r2SCAN+U gives NaNi4(PO4)3 in Pnnm an E above hull of 20 meV atom⁻¹ and a D_calc of 3.87 g/cm^3. r2SCAN+rVV10 gives P4/mmm BaNb7O9(001) on Pa-3 PtP2(100) (remark: this method failed a lab check: work of separation) a work of separation of 1.67 J m-2.